| crystal | space group | experimental value | method | remark | result |
|---|---|---|---|---|---|
| Mn4NiAuN2 | P-6m2, #187 | - | r²SCAN | metallic, and in good metals electrons carry most of the heat | Pugh's ductility index (B/G) 1.94; v_l 5.23 km s⁻¹; transverse elastic wave velocity v_t 2.89 km s⁻¹; Debye-averaged speed of sound 3.22 km s⁻¹; T_D 420 K; κ_ph,min 1.2 W m-1 K-1 |
| Ba2B5O9Cl | Pnn2, #34 | - | r²SCAN | - | m_h* along b 15 m₀; hole effective mass along [100] 17 m₀; hole effective mass along [001] 42 m₀ |
| ordered PdTe0.75Se1.25 | P3m1, #156 | - | r2SCAN+SOC | - | calculated E_g 0.00 eV |
| Cu2MgO3 | Pmmn | - | r2SCAN+rVV10 | - | magnetization M 0.00 Bohr magnetons per atom |
| NiAs-type IrSn | P63/mmc | - | r²SCAN | - | E_f -0.25 eV/atom |
| WCrAsO | P4/nmm, #129 | - | HSE06 | - | calculated E_g 0.00 eV |
| Ca4Pt2Pd | R-3m, #166 | - | SevenNet-0 (machine-learned potential) | - | incompressibility 56 GPa |
| ScHf3Si4 | Pm, #6 | - | r²SCAN | - | incompressibility 145 GPa |
| Dy3CuSnS7 | P63, #173 | density 5.9 g/cm³ (hexagonal, calculated from X-ray cell) | r²SCAN | 4f levels left out | distance to the convex hull 11 meV/atom; volumetric mass density 5.82 g/cm³; spin-orbit-corrected formation energy per atom -1.662 eV/atom |
| betaII-Li2ZnSiO4 | - | - | r²SCAN | - | electric field gradient (EFG) V_zz at lithium nuclei -0.061 ×10²¹ V/m²; EFG asymmetry parameter η at the Li site 0.51; magnitude of e²qQ/h at the Li site 0.059 MHz; highest-frequency Li NQR line 0.031 MHz; electric field gradient (EFG) V_zz at zinc nuclei 2.31 ×10²¹ V/m²; EFG asymmetry parameter η at the Zn site 0.99 |
| Ti3BiTe | P21/m, #11 | - | r²SCAN | - | elastic constant C11 141 GPa; elastic constant C12 54.2 GPa; elastic constant C13 34.1 GPa; elastic constant C22 109 GPa; elastic constant C23 35.7 GPa; elastic constant C33 115 GPa |
| CoPt3 | P4/nmm, #129 | - | PET-OMat-S (machine-learned potential) | - | lowest zone-centre optic mode frequency (negative when imaginary) 40.37 cm^-1 |
| ScPSe2S2 | P-1 | - | r2SCAN+rVV10 | - | incompressibility 20 GPa |
| Li8AuCd3 | Cm, #8 | - | r²SCAN | - | D(E_F) 0.35 per eV per atom |
| SrV2(P2O7)2 | P-1, #2 | - | r2SCAN+U | - | average self-force constant of Sr 85 N/m; average self-force constant of V 347 N/m; average self-force constant of P 1010 N/m; average self-force constant of O 369 N/m |
| Ta5Nb2Co6 | R-3m, #166 | - | r²SCAN | - | E_f -0.14 eV/atom |